Simulation summary

At the r2SCAN+rVV10 level, La3ScSb4 in No. 13 shows a cell volume of 518.9 Å³ and a number of atoms in the cell of 16. According to LDA, GePb3 in No. 122 has a cell volume of 528.6 Å³ and a number of formula units Z of 4. According to r2SCAN, Tm2BCN in No. 107 has a cell volume of 129.6 Å³, a number of formula units Z of 2 and a volume per atom of 12.96 Å³. At the r2SCAN level, Ga2GeO5 in P2/m shows a cell volume (48 atoms) of 592.8 Å³ and a volume per atom of 12.35 Å³. According to r2SCAN+rVV10, ZrVSe4 in No. 12 has a cell volume of 277.2 Å³, a number of atoms in the cell of 12 and a volume per atom of 23.10 Å³. At the SevenNet-l3i5 (machine-learned potential) level, InAl3AsSb3 in R3m shows a cell volume (hexagonal axes, 24 atoms) of 721.8 Å³. According to PBE, Ti2NbTaSi4 in No. 47 has a cell volume of 122.8 Å³, a number of formula units Z of 1 and a volume per atom of 15.35 Å³. At the LDA level, TiNbAlC in No. 164 shows a cell volume (Z = 2) of 110.2 Å³. According to PBEsol, YRhH4 in No. 63 has a cell volume of 212.4 Å³ and a number of atoms in the cell of 24. At the PBEsol level, GdHgGa in P63/mmc shows a cell volume of 131.4 Å³ and a number of formula units Z of 2. According to r2SCAN, SrNiRuGe2 in No. 119 has a cell volume of 185.4 Å³, a number of atoms in the cell of 10 and a volume per atom of 18.54 Å³. At the r2SCAN+rVV10 level, MgRu2Te5 in No. 4 shows a cell volume (80 atoms) of 1950 Å³.